Simulation summary

* LaPSc (P4/nmm): r2SCAN total spin moment 0.95 μB per formula unit
* MoAu5 (P-62m): optB88-vdW (remark: another spin order may be lower) total spin moment 0.90 μB per formula unit
* Co4Ga3Hf2 (C2/m): r2SCAN (remark: other calculations of this phase find no net moment) total spin moment 3.32 μB per formula unit
* NbV4Zr (F-43m): PBE total spin moment 0.00 μB per formula unit
* Cs10Ni2O4Te3 (Pmmm): PBE total spin moment 0.00 μB per formula unit
* AsIrPd5 (P4/mmm): HSE06 (remark: another spin order may be lower) total spin moment 2.03 μB per formula unit
* Co3La2MnSi4 (C222): r2SCAN total spin moment 0.74 μB per formula unit
* BO4V (R-3): r2SCAN total spin moment 0.00 μB per formula unit
* FePb2Rh4Zn (P4/mmm): LDA (remark: another spin order may be lower) total spin moment 3.86 μB per formula unit
* RaCl2 (P4/nmm): rev-vdW-DF2 total spin moment 0.00 μB per formula unit
* AgAuCdGeTe4 (I-4): r2SCAN total spin moment 0.00 μB per formula unit
* AlCo2Ge (Pmma): r2SCAN total spin moment 1.35 μB per formula unit
* FeCo4Pd (P3m1): r2SCAN (remark: another spin order may be lower) total spin moment 10.46 μB per formula unit
* FeHfS5Zr (P21/m): r2SCAN+rVV10 total spin moment 0.00 μB per formula unit
* Ir2NbTi (P4/mmm): r2SCAN total spin moment 0.00 μB per formula unit
* IrLiMnO4 (Imma): PBE+U (remark: another spin order may be lower) total spin moment 3.07 μB per formula unit
* rock-salt NZr: r2SCANh total spin moment 0.00 μB per formula unit
* As3Ga5Te3 (Cm): r2SCAN+rVV10 total spin moment 0.00 μB per formula unit
* TlPt2S3 (R-3m): r2SCAN+rVV10 total spin moment 0.00 μB per formula unit
* SeTeW (P63mc): HSE06+D3 total spin moment 0.00 μB per formula unit
* F3LiMn (P-3c1): r2SCAN+U (remark: the magnetic order is undecided) total spin moment 0.00 μB per formula unit
* Al2Co4NbTa (P4/mmm): PBEsol (remark: another spin order may be lower) total spin moment 3.97 μB per formula unit
* BiMn2Se (C2/m): LDA (remark: another spin order may be lower) total spin moment 8.73 μB per formula unit
* MgP2Sn (I-42d): r2SCAN total spin moment 0.00 μB per formula unit
* AgCo2Sc (P4/mmm): HSE06 (remark: another spin order may be lower) total spin moment 2.02 μB per formula unit
* BeMgSe2 (Pna21): r2SCAN+rVV10 total spin moment 0.00 μB per formula unit
* Pt2Si3 (P-4m2): r2SCAN total spin moment 0.00 μB per formula unit
* Ti2Ir2Al (I4/mmm): r2SCAN total spin moment 0.00 μB per formula unit
* Ga(CH2N2)(CH4N2)(CH5PO3N2)2(PO3)(OH)2·H2O (P1): HSE06+D3 total spin moment 0.00 μB per formula unit
* Gd3Mg3TlIn2 (P-62m): r2SCAN total spin moment 0.00 μB per formula unit
* SrAg6O4 (Pnna): r2SCAN total spin moment 0.00 μB per formula unit
* AlFe6Sn (P4/mmm): PBEsol total spin moment 11.77 μB per formula unit